First-principles data

Sr5SeS4 (C2/m), F atom occupying a S lattice site (F_{S}), Wyckoff site 4i, x = 0.2, y = 0, z = 0.3 by HSE06 hybrid DFT (remark: further charges may be stable) => donor level (0/+1) above Ev 3.24 eV, donor level (0/+1) below Ec 0.05 eV
alpha-quartz silicon(IV) oxide, defect pair of a Mg atom occupying a Si lattice site and an Al atom occupying a Si lattice site (Mg_{Si}–Al_{Si}) by PBE0 (remark: Al_Si–Mg_Si(-3) may not be converged) => triple acceptor level (-3/-2) above Ev 5.32 eV
Ga3AlO6 (P-1), interstitial H by r2SCAN with HSE06 band edges => transition level (-1/+1) above Ev 4.15 eV, transition level (-1/+1) below Ec 0.48 eV
wurtzite indium monophosphide (P6_3mc), C atom occupying a P lattice site (C_{P}) by r2SCAN+rVV10 with HSE06 band edges => acceptor level (-1/0) above Ev 0.06 eV, acceptor level (-1/0) below Ec 1.42 eV [experiment: InP (F-43m): defect level above the valence band = 41.3 meV (for C, acceptor), defect level above the valence band = 0.041 eV (for C, acceptor)]
MgCd2ZnSe4 (I-4), Li on Zn's site by r2SCAN+rVV10 with HSE06 band edges (remark: further charges may be stable) => transition level (-1/+1) above Ev 0.16 eV, transition level (-1/+1) below Ec 2.07 eV
HfO2 (Pca21), Hf vacancy by PBE0 (remark: the host may rearrange around v_Hf(-1); v_Hf can rearrange into a lower defect) => double acceptor level (-2/-1) above Ev 2.27 eV
barium tetragermanate-type BaSi4O9 (P321), F atom occupying an O lattice site (F_{O}), 6g site at (0.26, 0.74, 0.68) by r2SCAN with HSE06 band edges => transition level (-1/+1) above Ev 5.07 eV, transition level (-1/+1) below Ec 1.38 eV
ZrCa2O4 (Pbam), vacancy on the O sublattice (V_{O}), 4g site at (0.23, 0.04, 0) by r2SCAN with HSE06 band edges (remark: further charges may be stable) => double donor level (+1/+2) above Ev 3.19 eV, double donor level (+1/+2) below Ec 2.27 eV, donor level (0/+1) above Ev 4.14 eV, donor level (0/+1) below Ec 1.33 eV
Bi2CuSbO6 (P21/c), Sb on Bi's site by HSE06 hybrid DFT => donor level (0/+1) above Ev 0.69 eV, donor level (0/+1) below Ec 2.18 eV, transition level (-2/0) above Ev 2.06 eV, transition level (-2/0) below Ec 0.81 eV
hafnium zirconate (HfZrO4) (Pc), defect pair of a W atom occupying a Hf lattice site and a La atom occupying a Hf lattice site (W_{Hf}–La_{Hf}), ordered alloy structure by PBE0 => double donor level (+1/+2) above Ev 0.86 eV, donor level (0/+1) above Ev 3.62 eV, acceptor level (-1/0) above Ev 4.08 eV, double acceptor level (-2/-1) above Ev 5.19 eV
zinc fluorotitanate (ZnTiF6) (R-3), vacancy on the F sublattice (V_{F}) by r2SCAN with HSE06 band edges => donor level (0/+1) above Ev 5.48 eV, donor level (0/+1) below Ec 1.06 eV, acceptor level (-1/0) above Ev 6.33 eV, acceptor level (-1/0) below Ec 0.22 eV
BiSb7Te12 (C2/m), vacancy on the Te sublattice (V_{Te}), Wyckoff 8j, x = 0.03, y = 0.38, z = 0.35 by r2SCAN+rVV10 with HSE06 band edges (remark: further charges may be stable) => transition level (0/+2) above Ev 0.17 eV, transition level (0/+2) below Ec 0.32 eV
amorphous GeO2, Cu on Ge's site, mean over sites by r2SCAN meta-GGA (remark: the same calculation in HSE06 failed its lab check; a learned potential made the glass) => acceptor level (-1/0) above Ev 1.30 eV, double acceptor level (-2/-1) above Ev 3.08 eV, transition level (-2/0) above Ev 2.19 eV
Bi2ZnBa2 (Ibam), Tb atom occupying a Ba lattice site (Tb_{Ba}) by HSE06 hybrid DFT (remark: 4f levels left out) => donor level (0/+1) above Ev 0.53 eV, donor level (0/+1) below Ec 0.02 eV
Sr7GeN6 (Pbcn), vacancy on the Ge sublattice (V_{Ge}) by HSE06 hybrid DFT => transition level (+3/+4) above Ev 0.45 eV, transition level (+3/+4) below Ec 1.70 eV, transition level (+1/+3) above Ev 1.25 eV, transition level (+1/+3) below Ec 0.90 eV, transition level (-4/-1) above Ev 1.82 eV, transition level (-4/-1) below Ec 0.33 eV
Ga3O3(PO4) (R3m), Si on Ga's site by r2SCAN with HSE06 band edges => donor level (0/+1) above Ev 5.37 eV, donor level (0/+1) below Ec 0.06 eV